Task: estimate the r2SCAN+rVV10 result for a film of P-3m1 Ta2C (0001) on P-3m1 CaMg2N2 (0001), fit 2 (remark: this method failed a lab check: work of separation).
Answer: work of interfacial separation 1.59 J m⁻²

Q: What does r2SCAN+rVV10 give for Fm-3m SrF2(111) on C2/m Gd3BiO3(20-1)?
A: The work of interfacial separation is 1.03 J m⁻², the shortest nearest-neighbor distance across the interface is 2.27 Å and the interfacial dipole is -3.00 eV.

Task: estimate the r2SCAN+rVV10 result for a film of P63/mmc Zr (10-10) on Fm-3m ZrB12 (100).
Answer: work of interfacial separation 5.28 J m⁻², shortest nearest-neighbor distance across the interface 2.25 Å and contact potential difference Φ(Zr) − Φ(ZrB12) -1.03 eV

Task: estimate the r2SCAN+rVV10 result for Pm-3m KHgF3(100) on Fm-3m NaI(100).
Answer: work of interfacial separation 0.91 J m⁻², shortest nearest-neighbor distance across the interface 2.27 Å and interfacial dipole -1.19 eV

Task: estimate the r2SCAN+rVV10 result for Ag(111) on Mo-ended Mo2B(001) (CuAl2 structure).
Answer: work of separation (WoS) 3.12 J m⁻², work of adhesion Wad (at most 2γ_metal) 2.48 J m⁻², wetting angle θ 0 ° and film–substrate separation 2.41 Å

Q: What does r2SCAN+rVV10 give for Pm-3m Ba3SnO(100) on Fm-3m LiF(100) (remark: this method failed a lab check: work of separation)?
A: The work of interfacial separation is 0.319 J m⁻².

Q: What does r2SCAN+rVV10 give for R-3c Zr3O(10-11) on P-43m Cu3TaS4(100) (remark: this method failed a lab check: work of separation)?
A: The work of interfacial separation is 2.16 J m⁻².

Task: estimate the r2SCAN+rVV10 result for a film of Fm-3m PbS (100) on P-3m1 La2O2S (0001), fit 2.
Answer: work of interfacial separation 0.518 J m⁻², shortest nearest-neighbor distance across the interface 2.62 Å and interfacial dipole 0.288 eV

Task: estimate the r2SCAN+rVV10 result for Li(110) on TiAl-ended Ti3AlN(111) (antiperovskite structure).
Answer: work of separation (WoS) 2.02 J m⁻², work of adhesion Wad (at most 2γ_metal) 1.10 J m⁻², wetting angle θ 0 ° and film–substrate separation 2.33 Å

Task: estimate the r2SCAN+rVV10 result for a film of Pna21 MgSiN2 (100) on P42/mnm SnO2 (100).
Answer: work of interfacial separation 2.63 J m⁻², shortest nearest-neighbor distance across the interface 1.68 Å and interfacial dipole -1.84 eV

Q: What does r2SCAN+rVV10 give for a film of R-3m Bi2Se3 (0001) on Fm-3m PbSe (111)?
A: The work of interfacial separation is 0.376 J m⁻² and the shortest nearest-neighbor distance across the interface is 3.34 Å.

Q: What does r2SCAN+rVV10 give for P-31c Ti6O(0001) on Fm-3m Au(111)?
A: The work of interfacial separation is 4.51 J m⁻², the shortest nearest-neighbor distance across the interface is 2.76 Å and the contact potential difference Φ(Ti6O) − Φ(Au) is -0.539 eV.